DFT results

TlEu(CO3)2 (C2/c, #15) | HSE06 | calculated least direct gap: 2.23 eV
TiWO4 (Cmmm, #65) | r2SCAN+rVV10 | volume: 11 Å³/atom
NiSiSe3 (C2/m, #12) | r2SCAN+rVV10 | mean Bader charge (Ni): 0.41 e | mean Bader charge (Si): 2.15 e | mean Bader charge (Se): -0.86 e
CsAg2TiCl8 (P-1, #2) | r2SCAN+rVV10 | mean Bader charge (Cs): 0.89 e | mean Bader charge (Ag): 0.74 e | mean Bader charge (Ti): 2.11 e | mean Bader charge (Cl): -0.56 e
TeO2 (Fdd2, #43) | HSE06+BSE (remark: doubtful: the k-points may have missed a band edge, or a crossing of bands) | binding energy of the lowest direct exciton: 0.648 eV
V5Al2C3 (R-3m), (01-12) surface | r²SCAN | work function: 4.3 eV
Sr2Pd3PtSb4 (P-4m2, #115) | r²SCAN | unscreened plasma energy of free electrons: 4.04 eV | least unscreened plasma energy over polarisations: 2.26 eV | lowest plasmon: 13.45 eV | plasmonic quality −ε1/ε2 at 633 nm: 0.68 | sunlight absorbed by an opaque piece: 40 % | daylight through a 10 nm film: 52 %
Dy3InSe2(010) surface (Immm, #71) | r2SCAN+rVV10 | surface energy: 0.8 J/m2
Ba8Bi4O17 (P1, #1) | r²SCAN (remark: signs depend on the cell's orientation) | piezoelectric stress coefficient (e21): -0.10 C/m² | piezoelectric stress coefficient (e22): 0.02 C/m² | piezoelectric stress coefficient (e23): -0.02 C/m² | piezoelectric stress coefficient (e24): 0.01 C/m² | piezoelectric stress coefficient (e25): -0.06 C/m² | piezoelectric stress coefficient (e26): 0.20 C/m²
CdVO3 (P-1, #2) | HSE06+D3(BJ) (remark: doubtful) | electron effective mass: 1.15 m_e
ScAg2Zn9 (R-3m, #166) | r²SCAN | wavelength (dip in reflectance): 550 nm | reflectance (dip in reflectance): 58 %
Sc2CuAs (P21/m, #11) | r²SCAN | states at the Fermi level: 0.76 per eV per atom
Ba2IrGa3 (P63/mmc, #194) | r²SCAN | interband ε2 (3 eV): 12 | interband ε2 (5 eV): 6.8
ZrCoCuZn (F-43m) | PBEsol+DMFT | largest lasting moment of a d shell in the paramagnet: 0.708 μB | largest instantaneous moment of a d shell: 1.518 μB | mass enhancement of the quasiparticles: 1.960
CaPdCuAs2 (I-4m2, #119) | r²SCAN | unscreened plasma energy of free electrons: 4.38 eV | least unscreened plasma energy over polarisations: 4.29 eV | lowest plasmon: 15.18 eV | plasmonic quality −ε1/ε2 at 633 nm: 0.31 | sunlight absorbed by an opaque piece: 50 %
TaIrB (Pmma, #51) | r²SCAN | absorption of a small sphere in water (400 to 700 nm): 10 μm²/μm³ | absorption of a small sphere in water (700 to 1350 nm): 4.3 μm²/μm³